DFT results

At the DFT (PBEsol) level, Ta$_{4}$ZnAlN$_{2}$ (space group P-6m2) shows an electronic density of states near the Fermi level (within about 0.2 eV) of 0.490 states/eV per atom, a polycrystalline shear modulus in the Voigt-Reuss-Hill approximation of 91.69 GPa, a VRH-averaged elastic modulus E of 241.8 GPa, a stiffness matrix element C11 of 316.6 GPa, a stiffness matrix element C12 of 176.8 GPa and a stiffness matrix element C13 of 170.3 GPa.